| Formula | Symmetry | measured | Theory | Optical permittivity ε_opt | ε_0 − ε_∞ | Refraction index | Refractive index anisotropy (Δn) | sub-gap reflectivity R | Clamped-ion polarisability [Å³ per formula unit] |
|---|---|---|---|---|---|---|---|---|---|
| C6H12N6O10Zn | P-1 | - | r²SCAN and r²SCAN+rVV10 | 2.75 | 2.28 | 1.66 | 0.270 | 0.061 | 27.8 |
| sodium manganese carbonophosphate | P21/m | refractive index 1.563 (sidorenkite, at 589 nm) | r²SCAN+U and HSE06 | 2.43 | 4.54 | 1.56 | 0.057 | 0.048 | 11.9 |